Simulation summary

self-consistent phonons (a learned potential corrected by r2SCAN, on DFT's structure as the potential relaxed it when warm) gives monoclinic Sc5ZrN4 (space group C2/m) (temperature: 300) a lowest static phonon frequency in the supercell at 300 K (SCPH, r2SCAN-corrected potential) of 71 1/cm, a static ω of the softest cell-doubling phonon (T = 300 K, SCPH, r²SCAN-corrected ML potential) of 71 1/cm, a static frequency of the lowest-lying zone-centre optic mode at 300 K by SCPH with an interatomic potential corrected to the r2SCAN level of 178 1/cm, a degree of anharmonicity at 300 K with zero-point vibrations included (SCPH, ML potential corrected to r2SCAN) of 0.16, a mean atomic volume at 300 K by SCPH with an r²SCAN-corrected machine-learned force field of 14.26 Å³/atom and a F_vib(300 K, SCPH, r2SCAN-corrected MLIP) of 38.3 meV/atom.